DFT results

Bi2CdSnO6 [R3]
functional: r²SCAN with spin-orbit coupling
r2SCAN VBM valley splitting: 6 meV

bismuthyl iodate [P2₁, monoclinic]
functional: r²SCAN with spin-orbit coupling
r2SCAN VBM valley splitting: 0.000 meV

AgGe₂SbTe₄ [R3m, rhombohedral]
functional: r²SCAN with spin-orbit coupling
r2SCAN VBM valley splitting: 0.000 meV

CsBaRhH6 [F-43m]
functional: r²SCAN with spin-orbit coupling
r2SCAN VBM valley splitting: 0.000 meV